Calculated properties

We ran DFT-PBEsol on Sc2ZrTiAg8 in I4/mmm and found that its unit cell volume is 424.6 Å³ and its number of formula units Z is 2.

We ran MS2 on rock-salt HfN in Fm-3m and found that its unit-cell volume is 90.88 Å³ and its number of formula units Z is 4.

We ran DFT-HSE06 on Sn2Ge2SSe3 in Cm and found that its cell volume is 397.0 Å³ and its number of formula units Z is 2.

We ran DFT-r2SCAN on In<sub>3</sub>BP<sub>2</sub>Sb<sub>2</sub> in Cm, #8 and found that its volume of the conventional unit cell is 412.3 Å³ and its number of atoms in the cell is 16.

When Sn<sub>5</sub>SSe<sub>2</sub>Te<sub>2</sub> in I4mm, #107 is calculated with DFT-PBEsol, the unit cell volume is 560.5 Å³ and the number of atoms in the cell is 20.

We ran DFT-r2SCAN on GaCsPH in P3m1, #156 and found that its unit cell volume (4 atoms) is 92.06 Å³.

When Rh<sub>3</sub>Mg<sub>2</sub>Te in P-3m1, #164 is calculated with DFT-r2SCAN, the unit-cell volume (6 atoms) is 93.36 Å³.

When TaTi<sub>2</sub>Ge in P4/mmm, #123 is calculated with DFT-PBEsol, the unit cell volume (4 atoms) is 63.68 Å³.

We ran DFT-r2SCAN on Ni<sub>5</sub>B<sub>2</sub> in C2/c, #15 and found that its volume of the conventional unit cell (Z = 4) is 253.4 Å³.

When CuNa<sub>2</sub>RbO<sub>2</sub> in I4/mmm, #139 is calculated with AM05, the unit cell volume (12 atoms) is 206.4 Å³.

We ran PET-MAD-S 1.6 (machine-learned potential) on HgCdSe<sub>2</sub> in Pmn2<sub>1</sub>, #31 and found that its cell volume V is 234.6 Å³, its number of formula units Z is 2 and its volume per atom is 29.33 Å³.

When CoMg<sub>2</sub>Se<sub>3</sub> in Imm2, #44 is calculated with r²SCAN+U, the cell volume V (Z = 26) is 3306 Å³.

When Mo<sub>3</sub>NbN<sub>4</sub> in P2/m, #10 is calculated with WC, the unit-cell volume is 80.85 Å³ and the number of atoms in the cell is 8.

We ran DFT-r2SCAN on AgLi<sub>2</sub>GeF<sub>8</sub> in Cmmm, #65 and found that its unit cell volume is 273.8 Å³, its number of formula units Z is 2 and its volume per atom is 11.41 Å³.

When Au<sub>2</sub>Pd<sub>3</sub>Zr in Cmmm, #65 is calculated with DFT-r2SCAN, the unit-cell volume is 198.6 Å³, the number of atoms in the cell is 12 and the volume per atom is 16.55 Å³.

When CeSH in P6<sub>3</sub>/mmc, #194 is calculated with DFT-PBEsol, the unit cell volume is 95.19 Å³ and the number of formula units Z is 2.